DFT results

Rb$_3$Cr(OH)$_6$ [R$\bar{3}$c] / r2SCAN+U / volume of the unit cell (hexagonal axes, 96 atoms) 1218 Å³
Mg2InBi [P4/mmm] / SevenNet-0 (machine-learned potential) / cell volume 102.4 Å³ / number of formula units Z 1
FeCo2Ir2 [R3m] / r²SCAN / unit-cell volume (hexagonal axes) 192.3 Å³ / number of atoms in the cell 15
In$_5$P$_2$As$_3$ [C2] / GFN1-xTB (tight binding) / volume of the conventional unit cell 548.0 Å³ / number of formula units Z 2